r2SCAN predicts that MnRhCoAl (P-42m) has a volume of the conventional unit cell (16 atoms) of 203.0 Å³ and a volume per atom of 12.69 Å³. MACE-MPA-0 (machine-learned potential) predicts that LiScS2 (P-6m2) has a volume of the conventional unit cell of 84.64 Å³ and a number of formula units Z of 1. r2SCAN gives AgBiO2 (C2/m) a volume of the unit cell of 295.4 Å³ and a number of atoms in the cell of 16. r2SCAN gives TbNi4Zn (F-43m) a unit-cell volume (Z = 4) of 320.4 Å³. PBEsol gives VZrC2 (P4/nmm) a conventional cell volume of 87.09 Å³ and a number of formula units Z of 2. r2SCAN+rVV10 predicts that BaB2S4 (R-3c) has a volume of the conventional unit cell (hexagonal axes) of 3024 Å³ and a number of atoms in the cell of 126. rVV10 predicts that Sn4PtS3Se7 (Cm) has a conventional cell volume (30 atoms) of 751.4 Å³. BEEF-vdW predicts that TiNi2 (Immm) has a unit cell volume (Z = 2) of 75.75 Å³. r2SCAN predicts that Pd5Au2 (C2/c) has a unit cell volume of 440.2 Å³ and a number of formula units Z of 4. r2SCAN predicts that CoRh4Cd2SiB2 (P4/mbm) has a conventional cell volume (20 atoms) of 248.2 Å³. r2SCAN+rVV10 gives CdGa4Sb4S (R3m) a unit cell volume (hexagonal axes, 30 atoms) of 834.3 Å³. r2SCAN+D3(BJ)-ATM+SOC gives HfZnIn2 (C2/m) a volume of the conventional unit cell of 155.5 Å³, a number of atoms in the cell of 8 and a volume per atom of 19.44 Å³. PBE predicts that HfPdSi (Pnma) has a cell volume V (12 atoms) of 195.2 Å³. mBEEF gives TiSi3C4 (Amm2) a unit cell volume (Z = 2) of 174.9 Å³ and a volume per atom of 10.93 Å³. MACE-MPA-0 (machine-learned potential) predicts that ordered Zr0.6Ti0.4O2 (I4/mmm) has a unit-cell volume (30 atoms) of 320.1 Å³. r2SCAN predicts that Hf2TcIr (Fm-3m) has a conventional cell volume of 274.4 Å³, a number of formula units Z of 4 and a volume per atom of 17.15 Å³. r2SCAN predicts that Rb2UO2F4 (C2/m) has a cell volume V (18 atoms) of 326.0 Å³. OFR2 predicts that AlInGa2As3Sb (Amm2) has a unit cell volume of 405.5 Å³, a number of formula units Z of 2 and a volume per atom of 25.34 Å³. r2SCAN predicts that Cu2C2N2SeS (Cm) has a volume of the unit cell (32 atoms) of 582.0 Å³ and a volume per atom of 18.19 Å³. SevenNet-l3i5 (machine-learned potential) gives cesium hexachlororuthenate(IV) (Cs2RuCl6) (Fm-3m) a unit cell volume (36 atoms) of 1156 Å³. r2SCAN predicts that tetragonal lead titanate has a unit cell volume of 65.25 Å³, a number of atoms in the cell of 5 and a volume per atom of 13.05 Å³. r2SCAN+U+rVV10 gives NiMn(OH)6 (P1) a volume of the conventional unit cell of 108.2 Å³ and a number of formula units Z of 1. r2SCAN predicts that WFeP (Pnma) has a cell volume (Z = 4) of 142.6 Å³. SCAN predicts that Ta2Sb (P63/mmc) has a volume of the unit cell of 111.3 Å³ and a number of formula units Z of 2. r2SCAN predicts that Zr2Cr3Ru (Cmcm) has a volume of the conventional unit cell (24 atoms) of 391.4 Å³. LDA gives Pd3Si2 (P-3m1) a unit-cell volume of 72.74 Å³, a number of formula units Z of 1 and a volume per atom of 14.55 Å³. r2SCAN predicts that Sc3Co4Cu (R-3m) has a cell volume (hexagonal axes) of 330.2 Å³ and a number of atoms in the cell of 24. r2SCAN gives Co4Al5Si3 (P-43m) a volume of the unit cell of 165.4 Å³ and a number of atoms in the cell of 12. r2SCAN predicts that alpha-thorium dicarbide has a unit cell volume (12 atoms) of 188.0 Å³. HSEsol gives Sn3C (R-3m) a volume of the conventional unit cell (hexagonal axes) of 528.4 Å³ and a number of formula units Z of 6. SevenNet-l3i5 (machine-learned potential) gives HfCoB2 (I-4m2) (remark: doubtful: it relaxed to a cell whose proportions differ from the given one's by over 8%) a volume of the unit cell of 166.3 Å³, a number of formula units Z of 4 and a volume per atom of 10.39 Å³. PBE predicts that 4H-silicon carbide (P63mc) has a unit cell volume (8 atoms) of 83.98 Å³.